DFT results

According to r²SCAN+rVV10 with HSE06 band edges, Nb substituting for Hf in 1T-HfSe2 (P-3m1) (in the growth environment that most promotes this defect) has a defect formation enthalpy with the Fermi energy at midgap of 0.69 eV. At the r2SCAN level, Au3Ir3La8N (R-3m) shows a g(EF) of 0.53 per eV per atom. At the HSE06 level, Mn3SrO6 (Cc) shows a size of the largest magnetic moment inside any manganese atomic sphere of 3.34 Bohr magnetons. According to r2SCAN, Ca2B2O5 (P21/c) has a shear elastic modulus of 40.8 GPa, an E-modulus of 107 GPa, a Poisson's ratio (μ) of 0.31, a density of 2.83 g cm⁻³, a bulk modulus of elasticity of 85.6 GPa and a universal anisotropy index (5G_V/GR + KV/KR − 6) of 1.2. In the lab, it shows a density of 2.85 g/cm³. According to r2SCAN, Nd4Si2O7Se3 (I41/amd) has a density of states effective mass for electrons of 4.0 m_0, an effective density of states at the conduction band edge at room temperature of 2e+20 per cm³, an energy difference between the first and second conduction bands of 0.00 eV, a valence-band hole effective mass of 1.1 m_0, an effective hole mass for density of states calculations of 1.0 m_0 and a NV (300 K) of 2.6e+19 per cm³. According to the study of a defect in HSE06 (with r²SCAN+rVV10's lattice and size correction), interstitial H in TaAu2CuTe4 (P-42m) has a formation energy of interstitial H⁺ at the valence band maximum (HSE06, relative to H2 gas) of 1.75 eV. At the r²SCAN with HSE06 band edges level, interstitial Ca in β-Ca2SiO4 (P21/c) shows an emission linewidth at room temperature for hole capture by the 0 charge state of 0.98 eV. At the Boltzmann equation in r²SCAN+rVV10 level, Cd3Cs2Te4 (Pnma) (temperature: 300) shows a BTE-calculated mean phonon thermal conductivity κph at room temperature using the r²SCAN functional of 0.35 W/(m·K), a minimum principal component of κph(300 K) from the BTE at the r²SCAN level of 0.26 W/(m·K), a max/min LTC anisotropy at room temperature (DFT-r2SCAN + BTE) of 1.59, a mean phonon Γ/ω (r2SCAN+vdW, 300 K) of 4.8 % and a wave-like tunneling fraction of the lattice thermal conductivity at room temperature from r2SCAN with van der Waals corrections of 35 %. At the r2SCAN level, the (100) surface of Pd6P (P21/c) shows a specific surface energy of 1.50 J/m². According to r2SCAN, CuCoSc3 (Fmmm) has a shear elastic modulus of 23.2 GPa, an E-modulus of 63.6 GPa, a Poisson's ratio (μ) of 0.37, a density of 4.77 g cm⁻³, a bulk modulus of elasticity of 81.7 GPa and a universal anisotropy index (5G_V/GR + KV/KR − 6) of 2.0. At the r2SCAN level, SnCu3Pd6 (P21/m) shows a palladium 4d occupation number per atom of 9.4, a centroid of the occupied Pd 4d PDOS (EF = 0) of -2.72 eV, a copper 3d occupation number per atom of 9.8, a centroid of the occupied Cu 3d PDOS (EF = 0) of -2.07 eV, a tin 5s occupation number per atom of 1.3 and a centroid of the occupied Sn 5s PDOS (EF = 0) of -8.13 eV. According to r2SCAN, SnInLaGe (Pmmm) has an enthalpy of formation of -0.52 eV per atom. At the r2SCAN level, AuAg2F (R3m) shows a g(EF) of 0.15 per eV per atom. According to r2SCAN, Ca3Mn2N4 (C2/m) has a shear elastic modulus of 58.7 GPa, an E-modulus of 146 GPa, a Poisson's ratio (μ) of 0.25, a density of 3.73 g cm⁻³, a bulk modulus of elasticity of 94.1 GPa and a universal anisotropy index (5G_V/GR + KV/KR − 6) of 0.55. According to r2SCAN, Mg3B7O13F boracite has a powder SHG coefficient of 0.45 pm/V, a largest nonlinear optical coefficient d with fundamental and second harmonic polarised in the same direction of 0.83 pm/V and a nonlinear optical Miller delta δM of 0.116 pm/V. According to r2SCAN, ordered Ga0.75Al0.25N (Pm) has an rms displacement of Ga along the a axis at 298 K of 0.058 angstrom, an rms displacement of Ga along the b axis at 298 K of 0.056 angstrom, an rms thermal displacement of Ga atoms parallel to c at 298 K of 0.057 angstrom, an rms displacement of Al along the a axis at 298 K of 0.058 angstrom, an rms displacement of Al along the b axis at 298 K of 0.057 angstrom and an rms thermal displacement of Al atoms parallel to c at 298 K of 0.057 angstrom.